{"formula": "hexagonal Be3N2", "case": "(10-11) surface plane, terminated by a half-occupied layer of N, with 2 Be beneath", "xc": "r²SCAN", "theoretical gap at face [eV]": 3.06}
{"formula": "ZnB2O4", "sg": "C2/c, #15", "case": "(010) surface plane, Zn-terminated, with 2 O beneath", "xc": "r²SCAN", "theoretical gap at face [eV]": 4.75}
{"formula": "Tl2Hg3S4", "sg": "C2/c", "case": "(20-1) surface, ending in Tl over S, Hg, Tl, HgS2 and S", "xc": "r2SCAN+rVV10", "theoretical gap at face [eV]": 1.77}
{"formula": "Nb2RuPdSn2", "sg": "I-42d", "case": "(110) surface, ending in Nb2RuPdSn2 over Nb2RuPdSn2", "xc": "r²SCAN", "theoretical gap at face [eV]": 0.11}
{"formula": "AgCu2TaS4", "sg": "P-42m, #111", "case": "(001) surface plane, terminated by a half-occupied layer of Ag, with 2 S beneath", "xc": "r²SCAN", "theoretical gap at face [eV]": 1.44}
{"formula": "ZnP2", "sg": "Pna21, #33", "case": "(110) surface plane, Zn-terminated, with ZnP2 beneath", "xc": "r²SCAN", "theoretical gap at face [eV]": 1.51}
{"formula": "chalcopyrite Ga0.5Al0.5N", "case": "(110) surface plane, GaAlN2-terminated, with GaAlN2 beneath", "xc": "r²SCAN", "theoretical gap at face [eV]": 2.75}
{"formula": "ordered CaZr0.25Ti0.75SiO5", "sg": "P-1, #2", "case": "(11-2) surface plane, terminated by 4 O, with 4 O and Ca4ZrTi3Si4O4 beneath", "xc": "r²SCAN", "theoretical gap at face [eV]": 2.88}
{"formula": "Hf7ZrO16", "sg": "P-1", "case": "(100) surface, ending in 2 O over 2 O and HfZrO2", "xc": "r²SCAN", "theoretical gap at face [eV]": 4.35}
{"formula": "monoclinic ErO(OH)", "case": "(10-1) surface plane, H-terminated, with O beneath", "xc": "r²SCAN", "remark": "4f levels left out", "theoretical gap at face [eV]": 4.60}
{"formula": "LaMoN3", "sg": "R3c, #161", "case": "(11-20) surface plane, terminated by a half-occupied layer of N, with a half-occupied layer of N and N beneath", "xc": "r²SCAN", "theoretical gap at face [eV]": 1.43}